- Ru (Pm-3n, No. 223): PBEsol unit cell volume (8 atoms) 109.8 Å³, volume per atom 13.73 Å³
- Ca6CuAu2Bi3 (Immm, No. 71): vdW-DF3-opt2 cell volume V (Z = 2) 631.6 Å³
- SrSnN2 (I-42d, No. 122): r2SCAN unit cell volume 271.8 Å³, number of atoms in the cell 16
- Zr3W2AlC2 (P3m1, No. 156): SCAN cell volume V 127.0 Å³, number of atoms in the cell 8
- Ni4P2O9 (Pnma, No. 62): MACE-MPA-0 (machine-learned potential) unit cell volume (Z = 4) 709.5 Å³, volume per atom 11.82 Å³
- TiMo (Pm-3m, No. 221): PBEsol unit cell volume (Z = 1) 30.62 Å³, volume per atom 15.31 Å³
- TaSi3C4 (R3m): r2SCAN unit cell volume (hexagonal axes) 271.4 Å³, number of atoms in the cell 24
- NiAuCuIn (P42/mmc, No. 131): r2SCAN unit cell volume (Z = 2) 118.3 Å³
- FeBe3 (Pm-3m, No. 221): OFR2 unit cell volume (Z = 1) 33.44 Å³
- Bi4Sc3InO16 (P2): r2SCAN unit cell volume (Z = 1) 305.5 Å³
- CaLa2O4 (Fd-3m): SevenNet-0 (machine-learned potential) unit cell volume (Z = 8) 1054 Å³
- Na2HgBr2Cl2 (Cmmm, No. 65): SCAN unit cell volume (14 atoms) 369.9 Å³